Computed values

rVV10 gives ReMo2SSe5 [Cm] (biaxially strained by -2.4% in the (001) plane) a V/N of 20 A^3/atom. r²SCAN gives the (001) surface of orthorhombic Ba2SiO4 [Pnma] a surface semilocal ionization energy of 4.34 eV and a surface electron affinity χ from a semilocal functional of -1.06 eV.